Calculations on IrTe2Cl (space group R3m) with r2SCAN+rVV10 yield an electric field gradient V<sub>zz</sub> at Cl of 26.2 ×10²¹ V/m², a η of the EFG at Cl of 0.00, a magnitude of the Cl quadrupole coupling constant of 51.7 MHz and a highest Cl NQR frequency of 25.9 MHz.

Calculations on Ti<sub>2</sub>HfTe (space group Pnma) with DFT (r2SCAN) yield an electric field gradient V<sub>zz</sub> at Hf of -12.2 ×10²¹ V/m², a η of the EFG at Hf of 0.70, a magnitude of the Hf quadrupole coupling constant of 994 MHz, a highest Hf NQR frequency of 202 MHz, an electric field gradient V<sub>zz</sub> at Te of -3.89 ×10²¹ V/m² and a η of the EFG at Te of 0.35.

Calculations on SnKIO<sub>6</sub> (space group P312) with DFT (r2SCAN) yield an electric field gradient V<sub>zz</sub> at I of 2.87 ×10²¹ V/m², a η of the EFG at I of 0.00, a magnitude of the I quadrupole coupling constant of 47.7 MHz, a highest I NQR frequency of 14.3 MHz, an electric field gradient V<sub>zz</sub> at O of 13.9 ×10²¹ V/m² and a η of the EFG at O of 0.53.

With DFT (r2SCAN), we obtain for La2Pd6AuB (space group C2/m) an electric field gradient V<sub>zz</sub> at B of -0.26 ×10²¹ V/m² and a η of the EFG at B of 0.28.

Calculations on HfCsHTe<sub>2</sub> (space group P2<sub>1</sub>/m) with r2SCAN+rVV10 yield an electric field gradient V<sub>zz</sub> at Cs of -5.92 ×10²¹ V/m², a η of the EFG at Cs of 0.58, a magnitude of the Cs quadrupole coupling constant of 0.491 MHz, a highest Cs NQR frequency of 0.102 MHz, an electric field gradient V<sub>zz</sub> at Hf of -20.6 ×10²¹ V/m² and a η of the EFG at Hf of 0.18.

With DFT (r2SCAN), we obtain for Rh<sub>2</sub>YLaB<sub>2</sub>N<sub>2</sub> (space group P4mm) an electric field gradient V<sub>zz</sub> at La of -11.5 ×10²¹ V/m², a η of the EFG at La of 0.00, a magnitude of the La quadrupole coupling constant of 57.2 MHz, a highest La NQR frequency of 12.3 MHz, an electric field gradient V<sub>zz</sub> at Y of -10.4 ×10²¹ V/m² and a η of the EFG at Y of 0.00.

Calculations on InGeO<sub>3</sub> (space group C2/c) with DFT (r2SCAN) yield an electric field gradient V<sub>zz</sub> at Ge of -9.55 ×10²¹ V/m², a η of the EFG at Ge of 0.32, a magnitude of the Ge quadrupole coupling constant of 45.3 MHz and a highest Ge NQR frequency of 7.48 MHz.

Calculations on C21H15NO8 (space group P1) with r2SCAN+rVV10 yield an electric field gradient V<sub>zz</sub> at N of 2.14 ×10²¹ V/m², a η of the EFG at N of 0.08, a magnitude of the N quadrupole coupling constant of 1.06 MHz and a highest N NQR frequency of 0.812 MHz.